DFT results

Compound & Space group & System & lab value & Method & Remark & Result \\
\hline
WSiC2 & P63mc, no. 186 & - & - & PBEsol & - & lowest optical phonon at the zone centre (negative if imaginary) 57.50 cm⁻¹ \\
InGa2AlSb4 & R3m, no. 160 & - & - & PET-MAD-S 1.6 (machine-learned potential) & - & lowest optical phonon at the zone centre (negative if imaginary) 32.11 cm⁻¹ \\
rock-salt LaTe & - & -4.5% biaxial strain in the (111) plane & unstrained LaTe (NaCl type, Fm-3m): resistivity 50 μΩ cm & PBEsol & - & lowest optical phonon at the zone centre (negative if imaginary) 156.2 cm⁻¹; resistivity from phonons at 300 K (in the basal plane) 19.07 μΩ cm; resistivity from phonons at 300 K (along c) 19.71 μΩ cm; electron-phonon coupling constant λ 0.321; electrons' mean free path at 300 K 7.788 nm \\
TiPtAl2 & P3m1 & - & - & PBEsol & - & lowest optical phonon at the zone centre (negative if imaginary) 92.41 cm⁻¹ \\
FeNi2 & I4/mmm & on the lattice of PtNi2 & - & PET-OMat-S (machine-learned potential) & - & lowest optical phonon at the zone centre (negative if imaginary) 144.0 cm⁻¹ \\
InPd & P-6m2, no. 187 & - & - & PBEsol & - & lowest optical phonon at the zone centre (negative if imaginary) 120.5 cm⁻¹ \\
TiNbMoC2 & R3m & - & - & r2SCAN & - & lowest optical phonon at the zone centre (negative if imaginary) 146.0 cm⁻¹ \\
Sc2InAlN4 & R3m, no. 160 & - & - & PET-MAD-S 1.6 (machine-learned potential) & - & lowest optical phonon at the zone centre (negative if imaginary) 120.7 cm⁻¹ \\
D022 TiAl3 & I4/mmm, no. 139 & +0.8% uniaxial strain along [001] & TiAl3 (I4/mmm): resistivity 20 μΩ cm (film, approximate value) & PBEsol & - & lowest optical phonon at the zone centre (negative if imaginary) 199.0 cm⁻¹; resistivity from phonons at 300 K (in the basal plane) 9.448 μΩ cm; resistivity from phonons at 300 K (along c) 10.48 μΩ cm; electron-phonon coupling constant λ 0.159; electrons' mean free path at 300 K 15.73 nm \\
ZrTiN2 & P-6m2, no. 187 & on the lattice of ZrMoN2 & - & r2SCAN & - & lowest optical phonon at the zone centre (negative if imaginary) 177.3 cm⁻¹; resistivity from phonons at 300 K (in the basal plane) 44.92 μΩ cm; resistivity from phonons at 300 K (along c) 27.32 μΩ cm; electron-phonon coupling constant λ 0.697; electrons' mean free path at 300 K 3.354 nm \\
tetragonal LaC2 & - & at 12 GPa & - & PET-OMat-S (machine-learned potential) & - & lowest optical phonon at the zone centre (negative if imaginary) 319.5 cm⁻¹ \\
layered LiRhO2 & - & +1.6% uniaxial strain along [11-20] & - & PW91 & - & lowest optical phonon at the zone centre (negative if imaginary) 148.0 cm⁻¹ \\
AlNbC2 & R-3m, no. 166 & - & - & PET-OMat-S (machine-learned potential) & - & lowest optical phonon at the zone centre (negative if imaginary) 109.6 cm⁻¹ \\
δ-TiH2 & - & at 6 GPa & - & PBEsol & - & lowest optical phonon at the zone centre (negative if imaginary) 1220 cm⁻¹ \\
GeSi4C5 & P3m1, no. 156 & on the lattice of SnSi4C5 & - & GFN1-xTB (tight binding) & - & lowest optical phonon at the zone centre (negative if imaginary) 118.0 cm⁻¹ \\
beta-PbO2 & P42/mnm & - & - & MACE-MPA-0 (machine-learned potential) & - & lowest optical phonon at the zone centre (negative if imaginary) 67.28 cm⁻¹ \\
BeZnSeTe & P3m1, no. 156 & - & - & PBEsol & - & lowest optical phonon at the zone centre (negative if imaginary) 61.63 cm⁻¹ \\
GaAlP2 & R3m, no. 160 & -3% biaxial strain in the (0001) plane & - & r2SCAN+D3(BJ) & - & lowest optical phonon at the zone centre (negative if imaginary) 83.11 cm⁻¹; mean electronic relative permittivity 10.49; long-wavelength refractive index (mean over directions) 3.238 \\
CaCAs2 & R-3m, no. 166 & - & - & PBEsol & - & lowest optical phonon at the zone centre (negative if imaginary) 90.27 cm⁻¹ \\
GeZrO3 & Amm2, no. 38 & on the lattice of GeSnO3 & - & PET-OMat-S (machine-learned potential) & - & lowest optical phonon at the zone centre (negative if imaginary) -227.6 cm⁻¹ \\
hexagonal La2O3 & P-3m1 & at 8 GPa & - & PET-OMAD-S (machine-learned potential) & doubtful: it relaxed to a cell whose proportions differ from the given one's by over 8% & lowest optical phonon at the zone centre (negative if imaginary) 133.1 cm⁻¹ \\
Hf2V3N5 & R-3m, no. 166 & - & - & MACE-MPA-0 (machine-learned potential) & - & lowest optical phonon at the zone centre (negative if imaginary) 80.77 cm⁻¹ \\
IrCo & Pm, no. 6 & - & - & PET-OMat-S (machine-learned potential) & - & lowest optical phonon at the zone centre (negative if imaginary) 84.44 cm⁻¹ \\
hexagonal WC & - & - & - & CHGNet 0.3.0 (machine-learned potential) & - & lowest optical phonon at the zone centre (negative if imaginary) 373.1 cm⁻¹ \\
β-Sn & I41/amd, no. 141 & at 2 GPa & - & PBEsol & - & lowest optical phonon at the zone centre (negative if imaginary) 46.27 cm⁻¹ \\
B2 CuZn & - & +1% biaxial strain in the (111) plane & - & SevenNet-0 (machine-learned potential) & - & lowest optical phonon at the zone centre (negative if imaginary) 172.3 cm⁻¹ \\
AuPd2AgSn2 & P-3m1, no. 164 & - & - & PBEsol & - & lowest optical phonon at the zone centre (negative if imaginary) 38.39 cm⁻¹; resistivity from phonons at 300 K (in the basal plane) 19.39 μΩ cm; resistivity from phonons at 300 K (along c) 36.05 μΩ cm; electron-phonon coupling constant λ 0.608; electrons' mean free path at 300 K 6.446 nm \\
periclase (MgO) & - & +1.6% uniaxial strain along [001] & - & PBEsol & - & lowest optical phonon at the zone centre (negative if imaginary) 340.8 cm⁻¹ \\
GaB2P3 & I-4m2, no. 119 & - & - & PBEsol & - & lowest optical phonon at the zone centre (negative if imaginary) 132.2 cm⁻¹; mean lattice thermal conductivity at 300 K 80.41 W/(m K); lattice thermal conductivity across the c axis at 300 K 99.61 W/(m K); mean lattice thermal conductivity at 300 K with a single isotope of each element 86.08 W/(m K) \\
TiWN & P4/nmm, no. 129 & - & - & PET-MAD-S 1.6 (machine-learned potential) & - & lowest optical phonon at the zone centre (negative if imaginary) 76.99 cm⁻¹ \\
cubic perovskite CsHgF3 & - & at 10 GPa & - & PBEsol & - & lowest optical phonon at the zone centre (negative if imaginary) -28.80 cm⁻¹ \\
Ta2WN3 & P-62m, no. 189 & - & - & PBEsol & - & lowest optical phonon at the zone centre (negative if imaginary) 147.4 cm⁻¹ \\